Computed values

[r2SCAN+rVV10] HgCsPo (Immm, No. 71): average Bader charge of Cs = 0.75 e, average Bader charge of Hg = -0.10 e, average Bader charge of Po = -0.64 e
[r2SCAN] NiCN2 (P6_3/mmc, No. 194): average Bader charge of Ni = 1.21 e, average Bader charge of C = 1.76 e, average Bader charge of N = -1.49 e
[r2SCAN+rVV10] C26H32F2S2 (P-1, No. 2): average Bader charge of C = 0.02 e, average Bader charge of H = 0.01 e, average Bader charge of S = 0.23 e, average Bader charge of F = -0.69 e
[r2SCAN] Ca2Si (P6_3/mmc, No. 194): average Bader charge of Ca = 1.28 e, average Bader charge of Si = -2.55 e